Simulation summary

We ran SevenNet-l3i5 (machine-learned potential) on a two-dimensional (2D) nanosheet of Zr2Hf2Te3Se3S2 and found that its alloy formation energy referenced to the corresponding Hf2Zr2Se3S5 and Hf2Zr2Te5Se3 sheets is -6.085 meV per atom.